Computed values

Task: estimate the r2SCAN result for LuRuO4 [No. 14].
Answer: volume of the unit cell 278.6 Å³ and number of atoms in the cell 24

Q: What does r2SCAN give for AcCdIO6 [No. 149]?
A: The volume of the conventional unit cell is 138.2 Å³ and the number of atoms in the cell is 9.

Task: estimate the LDA result for SiCl4 [No. 217].
Answer: volume of the conventional unit cell (10 atoms) 289.9 Å³

Task: estimate the PBEsol result for InPGe [No. 194].
Answer: volume of the unit cell 125.2 Å³ and number of formula units Z 2

Q: What does GFN1-xTB (tight binding) give for In3PAs2 [No. 156]?
A: The unit cell volume is 165.1 Å³ and the number of atoms in the cell is 6.

Q: What does r2SCAN give for Zr2Pd [No. 63]?
A: The cell volume V (12 atoms) is 239.6 Å³.

Task: estimate the PET-OMAD-S (machine-learned potential) result for Ti2TaNbV2N6 [No. 5].
Answer: cell volume V (24 atoms) 227.1 Å³

Q: What does PET-MAD-S 1.6 (machine-learned potential) give for Pt2Hg3Sn [No. 160]?
A: The unit cell volume (hexagonal axes) is 405.0 Å³ and the number of atoms in the cell is 18.

Q: What does PBEsol give for Pb2ZrSnO6 [No. 123]?
A: The unit-cell volume (10 atoms) is 138.7 Å³ and the volume per atom is 13.87 Å³.

Q: What does optB88-vdW give for Au4S4I3Br [No. 1]?
A: The volume of the conventional unit cell (12 atoms) is 342.7 Å³ and the volume per atom is 28.56 Å³.

Task: estimate the WC result for ordered Sc0.5Ga0.5N [No. 123].
Answer: cell volume (4 atoms) 41.96 Å³

Task: estimate the r2SCAN result for Au2Zn8In [C2/m].
Answer: volume of the conventional unit cell 369.2 Å³ and number of formula units Z 2

Task: estimate the PBE result for Cs4HFI2 [No. 65].
Answer: cell volume 702.5 Å³, number of formula units Z 2 and volume per atom 43.91 Å³

Q: What does r2SCAN give for CaZnRuSi2 [No. 119]?
A: The volume of the conventional unit cell (10 atoms) is 168.2 Å³.

Task: estimate the r2SCAN result for LaSc3S4 [No. 221].
Answer: cell volume V 161.3 Å³, number of formula units Z 1 and volume per atom 20.16 Å³

Q: What does r2SCAN give for PdPtCu6 [No. 225]?
A: The cell volume is 398.1 Å³ and the number of atoms in the cell is 32.

Q: What does r2SCAN+rVV10 give for Li2PtSb [No. 216]?
A: The volume of the conventional unit cell is 248.3 Å³ and the number of formula units Z is 4.

Q: What does PBE give for InGaAlAs3 [No. 156]?
A: The volume of the unit cell (6 atoms) is 153.4 Å³.

Task: estimate the r2SCAN result for ZrPtGe [Pnma].
Answer: cell volume V 205.6 Å³ and number of atoms in the cell 12

Q: What does r2SCAN give for La3RuIn [No. 63]?
A: The unit-cell volume is 636.4 Å³ and the number of atoms in the cell is 20.

Task: estimate the r2SCAN result for CuSc3O6 [No. 146].
Answer: volume of the conventional unit cell (hexagonal axes, Z = 3) 334.2 Å³ and volume per atom 11.14 Å³

Q: What does r2SCAN+rVV10+SOC give for GaOBr [No. 59]?
A: The volume of the unit cell (Z = 2) is 105.1 Å³.

Task: estimate the r2SCAN+D3(BJ) result for LaOH [No. 166].
Answer: cell volume V (hexagonal axes) 280.0 Å³, number of atoms in the cell 18 and volume per atom 15.55 Å³

Q: What does r2SCAN give for vacancy-ordered double perovskite Cs2ZrI6?
A: The volume of the unit cell (Z = 4) is 1653 Å³.